DFT results

Crystal; Symmetry; System; Method; Remark; Result
MnSe₅SnSr₂; Cmc2₁; -; r²SCAN+rVV10 shifted to the HSE06 gap; -; "refractive index along the a axis at 589 nm 3.02; b-axis refractive index at 589 nm 2.87; RI at 589 nm (along c) 3.19"
K₃NbSe₄; Pnma; Br dopant on a Se site, crystallographic site 8d, x/a = 0.17, y/b = 0.57, z/c = 0.95; r²SCAN+rVV10 with HSE06 band edges; further charges may be stable; "unpaired electron number in the q = +1 state 0.00; unpaired electron number in the q = 0 state 1"
cubic antiperovskite Ba₃OSn; -; -; r²SCAN+rVV10; "has imaginary modes; may be too low, without LO-TO splitting"; ω_max 305 cm⁻¹
CoIrSc₈; P-1; -; r²SCAN+rVV10; -; "density of states N(E) averaged over approximately EF ± 0.4 eV 1.045 states/eV per atom; mixing energy relative to Sc₄Co and Sc₄Ir in the I4/m structure -1.734 meV per atom"
Pd₅SbSc; P4/mmm; -; DFT-PBEsol; -; "lowest optical phonon frequency at Γ (imaginary shown as negative) 104.2 cm⁻¹; ρph(300 K) in the ab plane 20.82 μΩ-cm; c-axis resistivity due to electron-phonon scattering at room temperature 12.57 μΩ-cm; electron-phonon coupling strength λ 0.143; average distance an electron travels between collisions at room temperature 24.49 nm"
Pt₃Rh₄; Imm2; -; DFT-r2SCAN; -; "Rh spin moment magnitude (with SOC) 0.00 μB; Pt spin moment magnitude (with SOC) 0.00 μB"
PdPtRhZr; Pmmm; -; DFT-HSE06; -; theoretical band gap 0.00 eV
GeMg₅Pt₆; Cmmm; -; DFT-r2SCAN; -; "mean Bader charge on magnesium atoms 1.63 e; mean Bader charge on platinum atoms -1.43 e; mean Bader charge on germanium atoms 0.45 e"
C₁₄H₁₂CoN₂O₁₀; P-1; -; r²SCAN+rVV10; -; "E above hull 160 meV per atom; cohesive energy (E_coh) 5.19 eV/atom; mass per unit volume 2.00 g/cm^3"
Sr2SiO4; Pnma; -; DFT-r2SCAN; -; "r²SCAN fraction of the positive part of CTE(300 K) compensated by modes with γi < 0 11 %; mean linear thermal expansion coefficient at room temperature within the full quasi-harmonic approximation (r2SCAN) 7.6 ×10⁻⁶ K⁻¹; maximum coefficient of linear thermal expansion in any direction at room temperature (r2SCAN) 13.3 ×10⁻⁶ K⁻¹; min. directional CLTE (r2SCAN, 300 K) 3.0 ×10⁻⁶ K⁻¹; thermal expansion coefficient along the axis of lowest expansion at room temperature calculated with r2SCAN 3.0 ×10⁻⁶ K⁻¹; spread of the three axial thermal expansion coefficients at room temperature (r2SCAN) 10.3 ×10⁻⁶ K⁻¹"
K₃O₉Pu₂Sc; P-3m1; -; DFT-r2SCAN; -; Pu spin moment magnitude (with SOC) 1.83 μB
AcBiO₂Te; I4mm; -; r²SCAN+rVV10; with spin-orbit coupling; energy relative to the most stable decomposition products 66 meV per atom
Li₃MnN₃Na; R-3; -; DFT-r2SCAN; -; Mn atomic magnetic moment μ(Mn) 0.76 μB
C₂₆H₂₄CoN₁₀O₄S₄; P-1; -; r²SCAN+rVV10; -; me* 11.00 mₑ
O₂₆Si₄Sr₃Ta₆; P-62m; Fe dopant on a Ta site, in the growth limit that most favours this defect; r²SCAN with HSE06 band edges; further charges may be stable; defect formation energy ΔHD,q (q = -3, EF = EV) 10.40 eV
NpSe₈Tl₃Y₃; R-3m; -; r²SCAN+rVV10 shifted to the HSE06 gap; -; "n⊥c (λ = 589 nm) 2.85; RI at 589 nm (along c) 2.80"